{"formula": "C12H11BrN2O", "sg": "No. 2", "xc": "r²SCAN+rVV10", "cell volume per atom [Å^3/atom]": 10.1}
{"formula": "Mn4Ta2O9", "sg": "No. 165", "xc": "r²SCAN+U", "cell volume per atom [Å^3/atom]": 11.7}